Simulation summary

compound, space group, case, theory, result
SrAu2O4, I4_1/a, N_O, r2SCAN with HSE06 band edges, N_unpaired (q = +1) 0.00; N_unpaired (q = 0) 1; N_unpaired (q = -1) 0.00
AlGeO3, P-31m, V_Ge, r2SCAN with HSE06 band edges, N_unpaired (q = +1) 1; N_unpaired (q = -2) 0.00; N_unpaired (q = -3) 1
P2S7, P21/c, "Cl on S's site, site 4e at 0.45 0.1 0.62", r2SCAN+rVV10 with HSE06 band edges, N_unpaired (q = +1) 0.00; N_unpaired (q = 0) 1; N_unpaired (q = -1) 0.00